crystal & symmetry & case & method & defect formation energy E$_{form}$ of a closely spaced antisite pair [eV] \\
\hline
YScO3 & P63cm & Sc and Y on each other's sites, charge: 0 & r²SCAN & 0.96 \\
cubic CaMn$_7$O$_{12}$ & - & Ca–Mn antisite pair, charge: 0 & r²SCAN+U & 2.24 \\